Computed values

PaHCl2 [R3m] | r2SCAN+rVV10 | distance to the convex hull 0.0 meV atom⁻¹ | crystal binding energy relative to isolated atoms 4.56 eV atom⁻¹ | D(E_F) 0.04 per eV per atom | unenhanced Sommerfeld coefficient γ 0.36 mJ/(mol K²) | crystallographic density D_x 6.04 g/cm^3 | formation energy per atom including spin-orbit coupling -1.584 eV atom⁻¹
Ga4Au3RhCa2 [P-4m2] | r2SCAN | distance to the convex hull 32 meV atom⁻¹ | crystal binding energy relative to isolated atoms 3.78 eV atom⁻¹ | D(E_F) 0.33 per eV per atom | unenhanced Sommerfeld coefficient γ 7.9 mJ/(mol K²) | crystallographic density D_x 9.03 g/cm^3 | formation energy per atom including spin-orbit coupling -0.672 eV atom⁻¹